When a sheet of MgPbO2 (P4mm) (1 layer) is calculated with rev-vdW-DF2, the cleavage energy E_cl is 0.20 J/m².
When a sheet of PtAsBr (P3m1) (2 layers) is calculated with PBE+D3(BJ), the cleavage energy E_cl is 0.47 J/m².
When a sheet of alpha-SnO (P4/nmm) (3 layers) is calculated with LDA, the cleavage energy E_cl is 0.51 J/m².
When a 2D sheet of 4H-stannic sulfide (2L) is calculated with PBE+D3(BJ), the cleavage energy E_cl is 0.33 J/m².
We ran PBE+D3(BJ) on a 2D sheet of MoSeTe (R3m, No. 160) (2L) and found that its cleavage energy E_cl is 0.64 J/m².
When a 2D sheet of Ga₃In₃Se₄Te₂ (Cm, No. 8) (layer number N = 1) is calculated with PBE+D3(BJ), the cleavage energy E_cl is 0.31 J/m².
We ran r²SCAN+rVV10 on a 2D sheet of tantalum disulphide (R3̄m, No. 166) (2L) and found that its cleavage energy E_cl is 0.40 J/m².
We ran PBE+D3(BJ) on a 2D sheet of BiSb₃S₃Te₃ (Cm, No. 8) (2L) and found that its cleavage energy E_cl is 0.50 J/m².
When a 2D sheet of GeSb₂Se₂Te₂ (Cm, No. 8) (layer number N = 1) is calculated with rVV10, the cleavage energy E_cl is 0.48 J/m².
When a 2D sheet of delta-CdI₂O₆ (2L) is calculated with PBE+D3(BJ) (remark: doubtful), the cleavage energy E_cl is 0.85 J/m².
When a 2D sheet of BiSbTe₃ (P2/m, No. 10) (2L) is calculated with PET-OMat-S+D3(BJ) (machine-learned potential), the cleavage energy E_cl is 0.39 J/m².
We ran PBE+D3(BJ) on a 2D sheet of NiCaPI (R3m, No. 160) (2L) and found that its cleavage energy E_cl is 0.40 J/m².
We ran PBE+D3(BJ) on a 2D sheet of Sn₃S₂Se₄ (Cm, No. 8) (2L) and found that its cleavage energy E_cl is 0.36 J/m².
When a 2D sheet of GeSSe (P3m1, No. 156) (layer number N = 1) is calculated with LDA, the cleavage energy E_cl is 0.23 J/m².
When a 2D sheet of tungsten(IV) sulfide (P6₃/mmc, No. 194) (5L) is calculated with MACE-MPA-0+D3(BJ) (machine-learned potential), the cleavage energy E_cl is 0.50 J/m².
We ran PBE+D3(BJ) on a sheet of 4Hb-TaSe2 (P63/mmc) (4 layers) and found that its cleavage energy E_cl is 0.62 J/m².
We ran PBE+D3(BJ) on a 2D sheet of PtSnS₄ (C2/m, No. 12) (2L) and found that its cleavage energy E_cl is 0.40 J/m².
When a 2D sheet of α-stannous selenide (Pnma, No. 62) (4L) is calculated with rev-vdW-DF2 (remark: doubtful), the cleavage energy E_cl is 0.47 J/m².
When a 2D sheet of vanadium(V) oxide arsenate (P1̄, No. 2) (2L) is calculated with PBE+D3(BJ), the cleavage energy E_cl is 0.18 J/m².
When a 2D sheet of 3R-moly disulfide (R3m, No. 160) (3L) is calculated with r²SCAN+D3(BJ), the cleavage energy E_cl is 0.46 J/m².
We ran r²SCAN+D3(BJ) on a 2D sheet of CdI2-type platinic oxide (4L) and found that its cleavage energy E_cl is 0.50 J/m².
We ran r²SCAN+D3(BJ) on a 2D sheet of 2H-WSSe (P6₃mc, No. 186) (layer number N = 1) and found that its cleavage energy E_cl is 0.48 J/m².
We ran PBE+D3(BJ) on a sheet of Janus PtSSe (P3m1) (2 layers) and found that its cleavage energy E_cl is 0.73 J/m².
When a 2D sheet of Sn₂GeSe₆ (C2/m, No. 12) (layer number N = 1) is calculated with PBE+D3(BJ), the cleavage energy E_cl is 0.37 J/m².